formula, symmetry, functional, volume of the conventional unit cell (6 atoms) [Å³]
Ni2RhPdAsP, P4mm, LDA, 74.65